According to r²SCAN+U, BiNiF5 (C2/c) has a calculated density of 5.65 g cm⁻³.
At the r²SCAN level, AgAl3O5 (#12) shows a calculated density of 5.01 g cm⁻³ and an atomization energy per atom of 5.84 eV per atom.
At the r²SCAN+rVV10 level, W2SnSe4Te2 (#156) shows a calculated density of 8.144 g cm⁻³, an average nearest-neighbour interatomic distance of 2.794 Å, a length of lattice vector a of 3.318 Å, a lattice constant c of 22.61 Å and a mean distance between the tin site and the 6 closest atoms of 3.315 Å.
At the r²SCAN level, Li5N (#71) shows a calculated density of 0.95 g cm⁻³, a ΔE vs. competing phases of 138 meV per atom, an atomization energy per atom of 2.27 eV per atom and a density of states at the Fermi level of 0.17 per eV per atom.
At the r²SCAN level, Fe3Rh (Fm-3m) shows a calculated density of 8.93 g cm⁻³, a ΔE vs. competing phases of 24 meV per atom, an atomization energy per atom of 4.99 eV per atom and a density of states at the Fermi level of 0.28 per eV per atom.
According to r²SCAN, Na2Cd3GeTe3Se3 (#1) has a calculated density of 4.96 g cm⁻³, a ΔE vs. competing phases of 64 meV per atom and an atomization energy per atom of 2.65 eV per atom.
According to r²SCAN, TiMn7Ni8As8 (#216) has a calculated density of 7.02 g cm⁻³, a ΔE vs. competing phases of 2 meV per atom, an atomization energy per atom of 4.11 eV per atom and a density of states at the Fermi level of 0.30 per eV per atom.
At the r²SCAN+rVV10 level, non-crystalline GaGeAsSe (atomic ratio Ga:Ge:As:Se = 17:26:26:31) (remark: a learned potential made the glass) shows a mass density (ρ) of 4.91 g cm⁻³.